DFT results

formula & symmetry & method & remark & result \\
\hline
monoclinic CsK$_{3}$Au$_{2}$Sb$_{2}$ & #6 & MACE-MPA-0 (machine-learned potential) & - & unit-cell volume (8 atoms) 295.6 Å³; volume per atom 36.95 Å³ \\
Ga2PSb & Pmc21 & PW91 & - & unit-cell volume (8 atoms) 201.7 Å³ \\
tetragonal Hf$_{5}$Os$_{4}$Pd & #123 & PBE & - & unit-cell volume (10 atoms) 176.1 Å³; volume per atom 17.61 Å³ \\
CaZnOS & P63mc & vdW-DF-cx & - & unit-cell volume 136.4 Å³; number of formula units Z 2 \\
tetragonal TaPt$_{4}$ & #87 & r2SCAN & - & unit-cell volume (Z = 2) 155.8 Å³ \\
AgTaO3 & R3c & r2SCAN & - & unit-cell volume (hexagonal axes) 363.3 Å³; number of formula units Z 6; volume per atom 12.11 Å³ \\
KNa(HNO3)4(NO3)2 & P1 & r2SCAN+rVV10 & - & unit-cell volume 341.7 Å³; number of atoms in the cell 30 \\
C4KNaPt2Rb2 & Cm & mBEEF & doubtful: the cell isn't fully relaxed & unit-cell volume 491.2 Å³; number of formula units Z 2; volume per atom 24.56 Å³ \\